Computed values

When In as a dilute alloying solute in trigonal Zr₂TiC₃ (zirconium titanium carbide) (P-3m1, No. 164) is calculated with DFT (r2SCAN), the enthalpy of solution of In is 3.62 eV, the heat of solution of indium at its solubility limit is 3.97 eV and the relaxation volume of the In solute is 17.9 Å3.

We ran r2SCAN with HSE06 band edges on the Ga_Al defect in tetragonal FeAl₃ (iron trialuminide) (P4₂/mnm, No. 136) (site 4c at 0 0.5 0, in the growth that favours it most) (remark: Its formation energy is below zero at every Fermi level, so either the crystal takes up this defect in bulk, or a competing phase that would limit it isn't listed) and found that its E_f(q = 0, EF = E_VBM) is -0.11 eV.

We ran DFT (r2SCAN) on triclinic As₈SbSi₂Te₆Y (P-1, No. 2) and found that its density is 4.59 g cm⁻³, its energy above the convex hull of competing phases is 7 meV/atom and its E_coh is 3.21 eV/atom.

When tetragonal Hf₂Ni₂Sn intermetallic (P4/mbm, No. 127) is calculated with DFT (r2SCAN), the bulk elastic modulus is 155 GPa.

When P-4m2 CdZnTe2(100) [zincblende (110)] on Fm-3m CaF2(110) is calculated with r2SCAN+rVV10 with HSE06 band edges, the ΔEv (CdZnTe₂ relative to CaF₂) is 4.62 eV and the ΔEc (CdZnTe₂ relative to CaF₂) is -3.34 eV.

When orthorhombic H₄IMoNO₆ (Pna2₁, No. 33) is calculated with r2SCAN+U, the nitrogen 2p occupation number per atom is 4.2, the VBM-referenced center of mass of the occupied N 2p partial DOS is -6.98 eV, the hydrogen 1s occupation number per atom is 0.4, the VBM-referenced center of mass of the occupied H 1s partial DOS is -7.00 eV, the molybdenum 4d occupation number per atom is 3.3 and the VBM-referenced center of mass of the occupied Mo 4d partial DOS is -3.80 eV.

We ran DFT (r2SCAN) on AgCoS2 (P63/mmc) (at 300 K) and found that its phonon thermal conductivity (κph) is 23 W/mK, its isotopically pure lattice thermal conductivity is 23 W/mK, its lattice thermal conductivity κL for 100 nm grains is 14 W/mK, its lattice thermal diffusivity is 11 mm²/s, its isochoric heat capacity Cv is 2.11 MJ/(m³ K) and its heat-capacity-weighted phonon–phonon linewidth in per cent of frequency is 7.1.

We ran r2SCAN+rVV10 on orthorhombic BaLaNiS₃ (barium lanthanum nickel sulfide) (Cmcm, No. 63) and found that its effective mass of electrons along the crystallographic b axis is 1.8 mₑ, its electron effective mass along [100] is 2.2 mₑ and its c-axis electron effective mass is 3.8 mₑ.

We ran DFT (r2SCAN) on tetragonal LaIrCuSi₂ (lanthanum iridium copper silicide) (I-4m2, No. 119) and found that its electric field gradient Vzz at La is -3.82 ×10²¹ V/m², its quadrupole asymmetry parameter for lanthanum is 0.00, its absolute value of eQV_zz/h at the lanthanum nucleus is 19.0 MHz, its max. NQR freq. (La) is 4.08 MHz, its electric field gradient Vzz at Cu is 2.58 ×10²¹ V/m² and its quadrupole asymmetry parameter for copper is 0.00.

When monoclinic RbCuFe₂Br₈ (rubidium copper iron bromide) (C2/m, No. 12) is calculated with r2SCAN+U+rVV10, the m* of holes at 4° from the normal to (100) is 6.7 mₑ, the m* of holes at 4° from the c-axis is 18 mₑ and the hole eff. mass (b direction) is 19 mₑ.

We ran DFT (r2SCAN) on rhombohedral Pd₃Pt₅ intermetallic (R-3m, No. 166) and found that its bulk modulus (K) is 235 GPa.

When monoclinic Hf₂ZrNi₄As₄ (hafnium zirconium nickel arsenide) (Pm, No. 6) is calculated with DFT (r2SCAN), the ħω_p is 1.03 eV, the RMS Fermi velocity is 2.13 ×10⁵ m/s, the bulk resistivity × electron mean free path is 108 ×10⁻¹⁶ Ω m², the minimum plasma energy ħω_p is 0.78 eV, the max. plasma freq. is 1.18 eV and the product of resistivity and electron mean free path along the most favourable axis is 77.8 ×10⁻¹⁶ Ω m².